First-principles data

TaNb3C2N2 (P-6m2) by MS1 => E_form -0.79 eV per atom
SrBiPuO6 (P-31c) by r²SCAN => E_form -2.29 eV per atom
SrLiAs (Pnma, no. 62) by r²SCAN => E_form -1.21 eV per atom
MgCd2Hg2Se5 (I-4m2) by WC (remark: doubtful: it includes the strain energy of another functional's geometry) => E_form -0.59 eV per atom
Li4AgAuSb2 (P-4m2), 2 + 2 superlattice by r²SCAN => E_form -0.56 eV per atom
MgCN2 (Cmcm) by r²SCAN+rVV10 => E_form -0.76 eV per atom; vs observed: MgCN2 (R-3m): formation enthalpy -61 kcal/mol (298 K)
PuAgLiO4 (Imma, no. 74) by r²SCAN => E_form -2.05 eV per atom
ordered Zn1.5Cd0.5GePbAs4 (C2, no. 5) by HSE06 (remark: doubtful: it includes the strain energy of another functional's geometry) => E_form -0.14 eV per atom
GaSrBa2O (P4/mmm, no. 123) by r²SCAN+rVV10 => E_form -1.35 eV per atom
Ga2Sr3Si4 (C2/m, no. 12) by r²SCAN => E_form -0.43 eV per atom
KU2(PO4)3 (R-3c) by r²SCAN+U => E_form -2.98 eV per atom
CrFBr2 (Immm, no. 71) by RPA@r²SCAN (remark: doubtful: it includes the strain energy of another functional's geometry) => E_form -1.68 eV per atom
NiPbC2O6 (R-3m, no. 166) by r²SCAN => E_form -1.40 eV per atom
β-Mo2ZrO8 by r²SCAN => E_form -2.54 eV per atom
Fr2PoBr4Cl2 (I4/mmm, no. 139) by r²SCAN+rVV10 => E_form -1.43 eV per atom
orthorhombic VGdO3 by HSE06 (remark: not the ground state; doubtful: it includes the strain energy of another functional's geometry) => E_form -3.21 eV per atom
SnCuBa (P6_3/mmc, no. 194) by r²SCAN => E_form -0.44 eV per atom
ZnMn3N antiperovskite by r²SCAN => E_form -0.38 eV per atom
NiMgO2 (R-3m, no. 166) by r²SCAN+U => E_form -2.14 eV per atom
ErOHSe (Pnma, no. 62) by r²SCAN+rVV10 => E_form -2.23 eV per atom
SnHf4MgC2 (P-6m2, no. 187) by r²SCAN => E_form -0.69 eV per atom
Bi5Sr8Sb (I-4, no. 82) by r²SCAN+rVV10 => E_form -1.12 eV per atom
PbPtCa (Pnma, no. 62) by r²SCAN => E_form -0.80 eV per atom
PuCu2Br6 (P2_1/c, no. 14) by r²SCAN+rVV10 => E_form -1.06 eV per atom
CuTi2C (P6_3/mmc, no. 194) by SevenNet-l3i5 (machine-learned potential) => E_form -0.56 eV per atom
Ba3Si6O12N2 (P-3, no. 147) by r²SCAN+rVV10 => E_form -2.98 eV per atom
Ir2HfSi (Pnma) by r²SCAN => E_form -0.98 eV per atom
Pd7Sr3Si2 (R-3m, no. 166) by r²SCAN => E_form -0.75 eV per atom
Ta0.5Mo0.5Se2 (P6_3/mmc, no. 194), disordered solid solution by r²SCAN+rVV10 => E_form -0.84 eV per atom
Ru2B3 (P6_3/mmc, no. 194) by r²SCAN => E_form -0.36 eV per atom
AuLaO3 (Ama2, no. 40) by LDA => E_form -2.25 eV per atom
CrAgSrSe3 (P2_1/m, no. 11) by r²SCAN => E_form -1.10 eV per atom